Computed values

With DFT-r2SCAN, we obtain for Ca3In (No. 194) a maximum local moment m_max of 0.09 Bohr magnetons, a net magnetization of 0.07 T, a magnitude of the spin polarization at the Fermi level of 23 % and an energy gain of the FM state over the most stable alternative spin configuration of 15 meV per magnetic atom.
With r2SCAN+rVV10, we obtain for LiMnScS3 (No. 182) a maximum local moment m_max of 4.25 Bohr magnetons, a net magnetization of 0.00 T and an energy gain of the FM state over the most stable alternative spin configuration of -95 meV per magnetic atom.